crystal	space group	case	method	remark	result	expt.
Bi₂PtO₆	#150	-	PET-MAD, harmonic, on a structure that the potential relaxed and DFT didn't	-	ω_upper/ω_lower of the lowest phonon gap (MLIP, 1 if none) 1.3; zero-point energy from a machine-learned potential 57.4 meV/atom; MLIP vibrational entropy S_vib at 298 K 216.9 J/(mol K)	-
GeAsTe glass (atomic ratio Ge:As:Te = 11:30:59)	-	-	r2SCAN+rVV10	a learned potential made the glass	phonon contribution to the entropy at room temperature 5.57 k_B per atom; zero-point energy 21.4 meV/atom	-
Sr2RuTaO6	C2/m	-	DFT (r2SCAN)	-	energy above hull (E_hull) 15 meV/atom; cohesive energy of the solid 6.24 eV/atom; DOS(E_F) 0.27 per eV per atom; bare Sommerfeld coefficient 6.4 mJ/(mol K²); ρ 7.30 g cm⁻³; formation energy with SOC -2.752 eV/atom	-
Ba2LaAuO6	R-3	element: Au	a learned potential, harmonic, on a structure that the potential relaxed and DFT didn't	-	ω_upper/ω_lower of the lowest phonon gap (MLIP, 1 if none) 1.24; zero-point energy from a machine-learned potential 54.1 meV/atom; MLIP vibrational entropy S_vib at 298 K 265 J/(mol K); Au phonon band center (MLIP) 213 cm-1	-
NbCuGe	#129	-	DFT (r2SCAN)	-	energy above hull (E_hull) 0.0 meV/atom; cohesive energy of the solid 5.08 eV/atom; DOS(E_F) 0.18 per eV per atom; bare Sommerfeld coefficient 1.26 mJ/(mol K²); ρ 8.61 g cm⁻³	-
ordered AuIn₀.₅Al₀.₅Se₂	#82	-	r2SCAN+rVV10	-	energy above hull (E_hull) 121 meV/atom; cohesive energy of the solid 3.53 eV/atom; DOS(E_F) 0.003 per eV per atom; bare Sommerfeld coefficient 0.024 mJ/(mol K²); ρ 6.93 g cm⁻³; formation energy with SOC -0.418 eV/atom	-
ScAg₃	#223	-	DFT (r2SCAN)	-	energy above hull (E_hull) 37 meV/atom; cohesive energy of the solid 3.35 eV/atom; DOS(E_F) 0.06 per eV per atom; bare Sommerfeld coefficient 0.60 mJ/(mol K²); ρ 8.42 g cm⁻³	-
Gd₂OSe₂	#62	-	DFT (r2SCAN)	-	C_v(50 K) 41.5 J/(mol K); C_v(100 K) 79.0 J/(mol K); C_v(200 K) 106.0 J/(mol K); C_v(298 K) 115.0 J/(mol K); C_v(600 K) 122.0 J/(mol K); C_v(1000 K) 124.0 J/(mol K)	-
YbInI₄	#10	-	r2SCAN+rVV10	-	energy above hull (E_hull) 24 meV/atom; cohesive energy of the solid 2.93 eV/atom; DOS(E_F) 1.22 per eV per atom; bare Sommerfeld coefficient 17.22 mJ/(mol K²); ρ 5.52 g cm⁻³; formation energy with SOC -1.137 eV/atom	-
Cs₄FeO₃	#2	-	r2SCAN+U+rVV10	-	S_vib(50 K) 66.4 J/(mol K); S_vib(100 K) 147.2 J/(mol K); S_vib(200 K) 255.2 J/(mol K); S_vib(298 K) 326.4 J/(mol K); S_vib(600 K) 459.2 J/(mol K); S_vib(1000 K) 560.0 J/(mol K)	-
NbMo	#221	-	DFT (r2SCAN)	-	average linear CTE at room temperature 5.717 ppm/°C; thermodynamic Grüneisen parameter γ_th at room temperature 1.654; isobaric heat capacity C_p at room temperature 47.66 J/(mol K); third-law entropy at 298.15 K 58.92 J/(mol K)	-
Ca₅Cu₂	#15	-	DFT (r2SCAN)	-	energy above hull (E_hull) 33 meV/atom; cohesive energy of the solid 2.64 eV/atom; DOS(E_F) 0.82 per eV per atom; bare Sommerfeld coefficient 13.51 mJ/(mol K²); ρ 2.49 g cm⁻³	-
ScIr₄Ga₃	#123	-	DFT (r2SCAN)	-	energy above hull (E_hull) 0.0 meV/atom; cohesive energy of the solid 5.81 eV/atom; DOS(E_F) 0.22 per eV per atom; bare Sommerfeld coefficient 4.16 mJ/(mol K²); ρ 14.71 g cm⁻³; formation energy with SOC -0.648 eV/atom	-
Ti₂RhSi₂	#12	-	DFT (r2SCAN)	-	energy above hull (E_hull) 59 meV/atom; cohesive energy of the solid 5.70 eV/atom; DOS(E_F) 0.67 per eV per atom; bare Sommerfeld coefficient 7.85 mJ/(mol K²); ρ 5.72 g cm⁻³	-
LaFeCoAs₂	#119	-	DFT (r2SCAN)	-	energy above hull (E_hull) 170 meV/atom; cohesive energy of the solid 4.52 eV/atom; DOS(E_F) 0.48 per eV per atom; bare Sommerfeld coefficient 5.60 mJ/(mol K²); ρ 7.32 g cm⁻³	-
La₂SbSe	#166	-	r2SCAN+rVV10	-	energy above hull (E_hull) 3 meV/atom; cohesive energy of the solid 5.39 eV/atom; DOS(E_F) 0.43 per eV per atom; bare Sommerfeld coefficient 4.04 mJ/(mol K²); ρ 6.33 g cm⁻³; formation energy with SOC -1.904 eV/atom	-
KEuZnTe3	Cmcm	-	r2SCAN+rVV10	-	energy above hull (E_hull) 44 meV/atom; cohesive energy of the solid 3.24 eV/atom; DOS(E_F) 0.54 per eV per atom; bare Sommerfeld coefficient 7.68 mJ/(mol K²); ρ 5.28 g cm⁻³; formation energy with SOC -1.158 eV/atom	-
TaNb2VTe8	R3m	-	r2SCAN+rVV10	-	energy above hull (E_hull) 45 meV/atom; cohesive energy of the solid 4.38 eV/atom; DOS(E_F) 0.39 per eV per atom; bare Sommerfeld coefficient 10.9 mJ/(mol K²); ρ 7.33 g cm⁻³; formation energy with SOC -0.470 eV/atom	-
YMgCo4	F-43m	-	DFT (r2SCAN)	-	energy above hull (E_hull) 24 meV/atom; cohesive energy of the solid 4.19 eV/atom; DOS(E_F) 1.08 per eV per atom; bare Sommerfeld coefficient 15.18 mJ/(mol K²); ρ 6.70 g cm⁻³	-
MgZrGa₂	#123	-	PET-OMAD-S (machine-learned potential)	-	third-law entropy at 298.15 K 133.64 J/(mol K)	-
ScTi₃Ru₄	#47	-	DFT (r2SCAN)	-	energy above hull (E_hull) 8 meV/atom; cohesive energy of the solid 6.19 eV/atom; DOS(E_F) 0.26 per eV per atom; bare Sommerfeld coefficient 4.88 mJ/(mol K²); ρ 8.28 g cm⁻³	-
Cu₂Sb	#129	-	DFT (r2SCAN)	-	energy above hull (E_hull) 31 meV/atom; cohesive energy of the solid 3.41 eV/atom; DOS(E_F) 0.27 per eV per atom; bare Sommerfeld coefficient 1.92 mJ/(mol K²); ρ 8.53 g cm⁻³; formation energy with SOC 0.034 eV/atom	density = 8.42 g/cm³ (cuprostibite, calculated from cell, natural mineral, X-ray), formation enthalpy = -2.74 kcal/mol (298 K)
cubic perovskite BaMoO3	Pm-3m	-	DFT (r2SCAN)	-	energy above hull (E_hull) 0.0 meV/atom; cohesive energy of the solid 5.88 eV/atom; DOS(E_F) 0.31 per eV per atom; bare Sommerfeld coefficient 3.65 mJ/(mol K²); ρ 7.01 g cm⁻³	density = 7.079 g/cm³ (perovskite type, X-ray cell volume)
Tl-2212 (Tl₂Ba₂CaCu₂O₈)	-	-	r2SCAN+U	-	energy above hull (E_hull) 28 meV/atom; DOS(E_F) 0.07 per eV per atom; bare Sommerfeld coefficient 2.4 mJ/(mol K²); ρ 7.04 g cm⁻³; formation energy with SOC -1.738 eV/atom	density = 7.46 g/cm³